DFT results

crystal & space group & case & theory & remark & result & lab value \\
\hline
orthorhombic Sr2ZnS3 & Pnma, #62 & Au replacing Zn & r2SCAN, against HSE06's band edges & - & energy of the defect's acceptor level (E_VBM = 0) 1.06 eV; depth ΔE of the deepest defect level from the closer of E_c and E_v 1.06 eV & - \\
rhombohedral Y2CO & R-3m, #166 & - & r²SCAN & - & Bader volume averaged over Y sites 13.7 Å^3; Bader volume averaged over C sites 18.8 Å^3; Bader volume averaged over O sites 15.2 Å^3 & - \\
LaMgAuP2 & P3m1 & electrons & HSE06+SOC & - & S (900 K, doping 1e+18 cm⁻³) -319 uV/K; S (900 K, doping 1e+19 cm⁻³) -476 uV/K; S (900 K, doping 1e+20 cm⁻³) -290 uV/K; S (900 K, doping 1e+21 cm⁻³) -124 uV/K & - \\
Ruddlesden-Popper Ba2ZrO4 & - & - & PBEsol & - & theoretical band gap E_g 3.00 eV & - \\
tetragonal CaTe2 & I4/mcm, #140 & - & r2SCAN+rVV10 & - & mean net atomic charge of Ca from Bader analysis 1.46 e; mean net atomic charge of Te from Bader analysis -0.73 e & - \\
Si-Ta-La-O-N glass (cation ratio Si:Ta:La = 52:37:11, N/(N+O) = 0.26) & - & - & a learned potential & - & density 5.061 g/cm^3; atomic number density ρ_0 69.765 atoms/nm³; average coordination number of the cations 4.819 & - \\
hexagonal Ta2MoB6 & P6/mmm, #191 & - & r²SCAN & - & reflectance at 450 nm 67 %; reflectance at 550 nm 67 %; reflectance at 633 nm 70 %; reflectance at 650 nm 71 % & - \\
tetragonal FePd3 & I4/mmm, #139 & - & r²SCAN & - & net spin moment 1.04 μB/atom & FePd3 (Cu3Au type, Pm-3m): saturation moment per atom 1 μB (approximate value) \\
tetragonal Sr2ZnN2 & I4/mmm, #139 & N-on-Zn antisite defect, growth conditions most conducive to defect formation & r2SCAN with HSE06 band edges & further charges may be stable & formation energy at the VBM for charge state +2 0.40 eV; formation energy at the VBM for charge state +1 0.85 eV & - \\
ScAu3 & I4/mmm & - & r²SCAN & - & density of states at the Fermi level 0.40 per eV per atom & - \\
γ-GaSe & - & -2% [1-100] uniaxial strain & rVV10 & - & minimum optical phonon frequency ω_min at the Γ point (imaginary modes negative) 54.19 cm^-1 & - \\
tetragonal Sr2NiTaO6 & I4/m, #87 & (100)-oriented surface & r²SCAN & - & surface energy σ 1.33 J/m² & - \\
tetragonal Rh2PtIn & P4/mmm, #123 & - & r²SCAN & - & DOS at the Fermi level (SOC included) 0.69 per eV per atom & - \\
cubic CoIn2 & Fm-3m, #225 & - & PBEsol & - & modulus of rigidity 41 GPa; modulus of elasticity 109 GPa & - \\
PuBr3-type NdBr3 & - & T = 300 K & r2SCAN+rVV10 & - & cubic anharmonicity of the forces at classical thermal amplitudes as a percentage of the harmonic term 18; 4ph percentage of the scattering rate of heat-carrying modes 8; percentage of lattice thermal conductivity from wave-like tunnelling 5 & - \\
tetragonal Ba2Pb2SbSe2Br & I4/mmm, #139 & - & PET-OMAD-S (machine-learned potential) & - & volume 34.7 Å^3/atom & - \\
Y2AlVO6 & P21/c & - & r2SCAN+U & - & root-mean-square displacement of yttrium atoms along a at 298 K 0.066 Å; Y rms displacement from equilibrium along b, ⟨u_b²⟩^(1/2), at 298 K 0.061 Å; 298 K rms displacement ⟨u_c²⟩^(1/2) of yttrium atoms 0.064 Å; root-mean-square displacement of aluminum atoms along a at 298 K 0.060 Å; Al rms displacement from equilibrium along b, ⟨u_b²⟩^(1/2), at 298 K 0.058 Å; 298 K rms displacement ⟨u_c²⟩^(1/2) of aluminum atoms 0.056 Å & - \\
tetragonal MgBeSi2P4 & I-4, #82 & electrons in the conduction band & r2SCAN+SOC & - & S (900 K, doping 1e+18 cm⁻³) -592 uV/K; S (900 K, doping 1e+19 cm⁻³) -398 uV/K; S (900 K, doping 1e+20 cm⁻³) -225 uV/K; S (900 K, doping 1e+21 cm⁻³) -100 uV/K & - \\
hexagonal LaPdSi & P63/mmc, #194 & - & PET-OMat-S (machine-learned potential) & - & elastic modulus C44 20.84 GPa; VRH Poisson's ratio 0.377; longitudinal wave speed c_L in a polycrystal 4.148 km/s; polycrystalline transverse sound velocity 1.841 km/s; elastic-constant Debye temperature T_D 218.8 K & - \\
tetragonal BiGa2Se4 & P4/nnc, #126 & T = 300 K & r2SCAN+rVV10 & - & lattice thermal conductivity κ_L of an individual 100 nm crystallite along the a axis 1.3 W/m·K; lattice thermal conductivity κ_L of an individual 100 nm crystallite along the b axis 1.3 W/m·K; lattice thermal conductivity κ_L of an individual 100 nm crystallite along the c axis 2.9 W/m·K & - \\
orthorhombic K2CdSi & Cmcm, #63 & - & SevenNet-0 (machine-learned potential) & - & minimum optical phonon frequency ω_min at the Γ point (imaginary modes negative) 51.61 cm^-1 & - \\
trigonal Au3Ag4Cu2In3 & P3m1, #156 & - & r²SCAN & - & density of states within about 0.4 eV of the Fermi energy 0.260 states/eV per atom & - \\
tetragonal Ti2CoNi & P4/mmm, #123 & - & r²SCAN & - & plasma frequency ω_p 4.23 eV; v_F,rms 3.25 ×10⁵ m/s; ρλ 9.48 ×10⁻¹⁶ Ω m²; smallest principal plasma frequency 2.45 eV; largest principal plasma frequency 4.89 eV; resistivity scaling figure of merit ρλ for the best axis 7.14 ×10⁻¹⁶ Ω m² & - \\
tetragonal IrCo2Al3 & P4/mmm, #123 & neutral Ir-on-Al antisite defect (next to 6 Al and 8 Co), 24-atom simulation cell & HSE12 & - & density of states within about 0.4 eV of the Fermi energy 0.230 states/eV per atom; spin polarisation of the electronic states near the Fermi level -15.48 %; net spin magnetic moment per cell 10.26 Bohr magnetons; maximum spin magnetic moment on a single atom 1.471 Bohr magnetons & - \\
Ag4AuZn4 & I4/mmm & - & r²SCAN & - & reflectance at 450 nm 67 %; reflectance at 550 nm 75 %; reflectance at 633 nm 76 %; reflectance at 650 nm 78 % & - \\
cubic Ti4Nb3Al & Im-3m, #229 & (110)-oriented surface & r²SCAN & - & surface energy σ 2.04 J/m² & - \\
tetragonal SrIn2Al2 & I4/mmm, #139 & - & r²SCAN & - & interband contribution to ε_2 at 3 eV 17; interband contribution to ε_2 at 5 eV 3.7 & - \\
monoclinic MgInF5 & C2/c, #15 & - & r²SCAN & - & bulk modulus B_0 94 GPa & - \\
tetragonal TlLaMgTeO6 & P4/nmm, #129 & (201)-oriented surface & r2SCAN+rVV10 & - & surface energy σ 1.14 J/m² & - \\
monoclinic Ca2Si5N8 & P21, #4 & - & r²SCAN & - & volume 11.7 Å^3/atom & - \\
monoclinic SbAs & C2/m, #12 & (100)-oriented surface & r2SCAN+D4 & - & surface energy σ 0.21 J/m² & - \\
orthorhombic EuAg2 & Imma, #74 & - & r²SCAN & - & reflectance at 450 nm 60 %; reflectance at 550 nm 63 %; reflectance at 633 nm 64 %; reflectance at 650 nm 63 % & - \\